DFT results

DFT-r2SCAN gives CaLa4Al2 (R-3m) a unscreened plasma energy of free electrons of 2.54 eV, a least unscreened plasma energy over polarisations of 2.34 eV, a lowest plasmon of 11.21 eV, a plasmonic quality −ε1/ε2 at 633 nm of 0.18, a sunlight absorbed by an opaque piece of 40 % and a daylight through a 10 nm film of 22 %.

r2SCAN+U gives monoclinic VSiO3 (C2/c) a gap slope with pressure of 11.6 meV/GPa, a calculated gap slope with log volume of -1.68 eV, a calculated least direct gap slope with log volume of -1.82 eV, a log moment slope with log volume of 0.18 and a hydrostatic bulk modulus of 145 GPa.